Simulation summary

crystal  space group  case  method  result
(SeS<sub>7</sub>)<sub>2</sub>(I<sub>2</sub>)  P-1  element: I  r2SCAN+D4  electric field gradient V<sub>zz</sub> at the I site 119.14 10²¹ V/m²; EFG asymmetry parameter η at I 0.04; ¹²⁷I nuclear quadrupole coupling constant 1982.0 MHz; highest ν<sub>NQR</sub>(¹²⁷I) 594.4 MHz
Ag4ICl5  C2/m  element: I  r2SCAN+D4 with spin-orbit coupling  electric field gradient V<sub>zz</sub> at the I site 184.02 10²¹ V/m²; EFG asymmetry parameter η at I 0.02; ¹²⁷I nuclear quadrupole coupling constant 3061.3 MHz; highest ν<sub>NQR</sub>(¹²⁷I) 918.3 MHz
ICl3  P-1  -  r2SCAN  electric field gradient V<sub>zz</sub> at the I site -177.33 10²¹ V/m²; EFG asymmetry parameter η at I 0.05; highest ν<sub>NQR</sub>(¹²⁷I) 884.5 MHz
MgPtI<sub>6</sub>  P312  element: I  r2SCAN with spin-orbit coupling  electric field gradient V<sub>zz</sub> at the I site 76.59 10²¹ V/m²; EFG asymmetry parameter η at I 0.43; ¹²⁷I nuclear quadrupole coupling constant 1274.2 MHz; highest ν<sub>NQR</sub>(¹²⁷I) 369.6 MHz